{"compound": "Cs16Hg7ZnI8Br24", "space_group": "Cm", "method": "HSEsol", "net moment [μB/formula unit]": 0.00}
{"compound": "B33 TiNi", "space_group": "Cmcm", "method": "DFT (r2SCAN)", "net moment [μB/formula unit]": 0.00}
{"compound": "CsCuCl3", "space_group": "P63/mmc", "method": "HSEsol", "net moment [μB/formula unit]": 1.0}
{"compound": "(NF3)(CF4)", "space_group": "R3m", "method": "HSE06+D3", "net moment [μB/formula unit]": 0.00}
{"compound": "MgMnAu5Zn3", "space_group": "R3m", "method": "DFT (r2SCAN)", "remark": "the magnetic order is undecided", "net moment [μB/formula unit]": 0.00}
{"compound": "ZrFeCo", "space_group": "Imma", "method": "DFT (r2SCAN)", "net moment [μB/formula unit]": 2.80}
{"compound": "Ni3AuC", "space_group": "Pm-3m", "method": "SOGGA", "net moment [μB/formula unit]": 0.56}
{"compound": "V7S13", "space_group": "P-1", "method": "r²SCAN+rVV10", "net moment [μB/formula unit]": 12.0}
{"compound": "Cd4MnPd5", "space_group": "P4/mmm", "method": "hybrid DFT (HSE06)", "remark": "not the ground state", "net moment [μB/formula unit]": 4.94}
{"compound": "H3BO3", "space_group": "P6/m", "method": "DFT (PBE)", "net moment [μB/formula unit]": 0.00}
{"compound": "NiRhCu2", "space_group": "C2/m", "method": "DFT (r2SCAN)", "net moment [μB/formula unit]": 0.83}
{"compound": "Ca2(O2)F2", "space_group": "Cmce", "method": "DFT (r2SCAN)", "net moment [μB/formula unit]": 0.00}
{"compound": "NbGaGe", "space_group": "P3_212", "method": "r²SCAN+rVV10", "net moment [μB/formula unit]": 0.00}
{"compound": "Cu5S3", "space_group": "P63/mmc", "method": "DFT (r2SCAN)", "net moment [μB/formula unit]": 0.00}
{"compound": "A15 Ti3Ir", "method": "optB86b-vdW", "net moment [μB/formula unit]": 0.00}
{"compound": "Li2HgGeO4", "space_group": "I-42m", "method": "r²SCANh", "net moment [μB/formula unit]": 0.00}